{"compound": "CuCrS2", "space_group": "R-3m", "method": "r2SCAN+rVV10", "shear modulus [GPa]": 23, "elastic modulus [GPa]": 64}
{"compound": "Y2VO4(PO4)", "space_group": "I-4m2", "system": "at 300 K", "method": "DFT-r2SCAN", "frequency below which phonons contribute 50% of κL in 100 nm grains [cm^-1]": 93, "frequency below which phonons contribute 90% of κL in 100 nm grains [cm^-1]": 204}
{"compound": "Pt2ZnAl", "space_group": "I4/mmm, #139", "method": "DFT-r2SCAN", "mean Bader atomic volume of platinum [Å3]": 20.7, "mean Bader atomic volume of zinc [Å3]": 10.2, "mean Bader atomic volume of aluminum [Å3]": 5.2}
{"compound": "Sc6TeSe5", "space_group": "C2/m, #12", "method": "DFT-r2SCAN", "interband ε2 at 0.5 eV": 31, "interband ε2 at 0.75 eV": 27, "interband ε2 at 1 eV": 26, "interband ε2 at 1.25 eV": 11, "interband ε2 at 1.5 eV": 7.1, "interband ε2 at 2 eV": 3.5}
{"compound": "ordered V2CSn0.5Ge0.5", "space_group": "P-3m1, #164", "system": "2/2 superlattice", "method": "DFT-PBEsol", "DOS within ~0.4 eV of EF [states/eV per atom]": 0.717, "arithmetic mean of the Voigt and Reuss shear moduli [GPa]": 100.2, "modulus of elasticity (Hill average) [GPa]": 254.0, "Poisson's ratio from the Hill-averaged bulk and shear moduli": 0.268, "polycrystalline P-wave velocity [km s⁻¹]": 6.690, "polycrystalline shear wave velocity [km s⁻¹]": 3.767}
{"compound": "VInO2", "space_group": "R-3m", "method": "DFT-r2SCAN", "softest optical mode frequency at q = 0 (negative if unstable) [cm^-1]": 62.16}
{"compound": "NiCu4Au2", "space_group": "I4/mmm", "method": "DFT-r2SCAN", "CIE 1976 lightness": 84, "a* (CIELAB colour)": -1, "b* coordinate in CIELAB colour space": 2, "CIE 1976 a,b chroma": 2}
{"compound": "(010) NaGd4S5 surface", "space_group": "Immm, #71", "method": "DFT-r2SCAN", "work function φ [eV]": 2.28}
{"compound": "LaAgAu3In", "space_group": "R3m, #160", "method": "DFT-r2SCAN", "E_form [eV/atom]": -0.49}
{"compound": "Sr2ZnSn2", "space_group": "C2/m, #12", "system": "119Sn Mössbauer spectrum", "method": "DFT-r2SCAN", "mean IS (vs. CaSnO3 or SnO2) [mm/s]": 1.94}
{"compound": "Na3AsS4", "space_group": "Pmn21, #31", "system": "cell parameters taken from Ag3AsS4", "method": "DFT-r2SCAN", "softest optical mode frequency at q = 0 (negative if unstable) [cm^-1]": 53.19}
{"compound": "Zr3RuRh2", "space_group": "P4/mmm, #123", "method": "DFT-r2SCAN", "plasma frequency [eV]": 5.42, "rms electron group velocity at EF [×10⁵ m/s]": 5.05, "ρ0 × λ [×10⁻¹⁶ Ω m²]": 8.94, "smallest intraband plasma frequency [eV]": 5.40, "plasma frequency along the direction where it is highest [eV]": 5.45, "best-axis ρλ [×10⁻¹⁶ Ω m²]": 8.80}